* CrMn3 (space group P-4m2): r²SCAN net magnetization 0.94 Bohr magnetons per atom